First-principles data

Compound  Symmetry  Case  Functional  Softest optical mode frequency at q = 0 (negative if unstable) [cm-1]
D022 VPt3  I4/mmm  +1.5% uniaxial strain along [110]  HSE06  87.60